Calculations on ZnLi2Br3Cl [Cm, monoclinic] with r2SCAN meta-GGA yield an average nearest-neighbor distance around Br (CN = 3) of 2.496 Å and an average nearest-neighbor distance around Cl (CN = 3) of 2.349 Å.